Simulation summary

| Crystal | Space group | Functional | Remark | Result |
|---|---|---|---|---|
| AlCuPt | #216 | PBEsol | - | cell volume 183.6 Å³; number of formula units Z 4 |
| BiSbTe3 | #5 | LDA | - | cell volume V (20 atoms) 627.7 Å³; volume per atom 31.38 Å³ |
| InBaO2F | #51 | r2SCAN | - | unit cell volume (10 atoms) 153.5 Å³; volume per atom 15.35 Å³ |
| ZnPb3STe3 | #160 | r2SCAN | doubtful: the cell's symmetry or starting geometry may have kept it from a lower structure | conventional cell volume (hexagonal axes) 712.2 Å³; number of atoms in the cell 24; volume per atom 29.67 Å³ |
| ScNi2B2C | P4/mmm | r2SCAN | - | unit cell volume 60.48 Å³; number of formula units Z 1 |
| Rh3Ti | #194 | r2SCAN | - | unit cell volume 111.9 Å³; number of formula units Z 2 |
| CuMg2CdO4 | #6 | PET-OMat-S (machine-learned potential) | - | unit-cell volume (8 atoms) 105.9 Å³ |
| cubic perovskite CsCdBr3 | Pm-3m | PBEsol+D3 | - | unit cell volume 162.0 Å³; number of formula units Z 1 |
| ordered Sn0.75Si0.25O2 | #71 | PBEsol | - | cell volume V 265.2 Å³; number of atoms in the cell 24; volume per atom 11.05 Å³ |
| BiCs3Te3 | #198 | r2SCAN+rVV10 | - | volume of the conventional unit cell 1376 Å³; number of formula units Z 4 |
| eta-Sn4Au | #68 | SevenNet-0 (machine-learned potential) | - | conventional cell volume (20 atoms) 529.9 Å³ |
| NiY2Ge6 | #38 | r2SCAN | - | volume of the conventional unit cell 344.3 Å³; number of atoms in the cell 18 |
| AuVTi2 | #131 | HSE06 | - | unit cell volume 124.0 Å³; number of formula units Z 2; volume per atom 15.50 Å³ |
| InZnCoZr | #216 | r2SCAN | - | cell volume (Z = 4) 258.1 Å³ |
| NbMoSn2 | Cmmm | r2SCAN | - | volume of the unit cell (160 atoms) 4094 Å³; volume per atom 25.59 Å³ |
| Sn2LaKO6 | #123 | SevenNet-l3i5 (machine-learned potential) | - | unit cell volume (10 atoms) 138.4 Å³ |